DFT results

With r²SCAN+rVV10, we obtain for Y6PTe3S2 [C2/m, no. 12] an absorptive part ε_2 of the interband dielectric function averaged from 800 to 2500 nm of 22. Calculations on MnNdB4 (110) [Pbam, no. 55] (terminated by NdB over B) with r2SCAN yield an E_surf of 2.4 J m-2. With r2SCAN, we obtain for GaZn2O2N [Cmc21, no. 36] a root-mean-square displacement of Zn along one axis at 298 K of 0.080 Å, a root-mean-square displacement of Ga along one axis at 298 K of 0.067 Å, a root-mean-square displacement of O along one axis at 298 K of 0.076 Å and a root-mean-square displacement of N along one axis at 298 K of 0.073 Å. Calculations on CsNa2Cl3·2H2O [C2/c, no. 15] with r2SCAN yield a bulk elastic modulus of 21 GPa. Calculations on LuCsTe2 [P63/mmc, no. 194] with PBEsol yield a static dielectric constant κ of 13. With r²SCAN+rVV10, we obtain for EuRbAsS3 [P21/c, no. 14] a formation energy relative to the convex hull of 12 meV atom⁻¹, a cohesive energy of 3.95 eV per atom and a density ρ of 4.32 g/cm3. Calculations on pyrite-type PtP2 [Pa-3, no. 205] with r2SCAN yield a Fröhlich α (electrons) of 0.077, an electron polaron binding energy E_p of 3.1 meV, a conduction-band polaron mass of 0.27 m_0, a Fröhlich electron-phonon coupling parameter for holes of 0.073, a binding energy of the hole polaron of 2.9 meV and a m* (hole polaron) of 0.23 m_0. With r2SCAN, we obtain for LaCuZnAl2 [Imm2] an occupation n_5d per La atom of 2.4, a mean energy of the filled lanthanum 5d states measured from the Fermi level of -1.95 eV, an occupation n_4f per La atom of 0.1, a mean energy of the filled lanthanum 4f states measured from the Fermi level of -1.56 eV, an occupation n_3d per Cu atom of 9.7 and a mean energy of the filled copper 3d states measured from the Fermi level of -3.21 eV.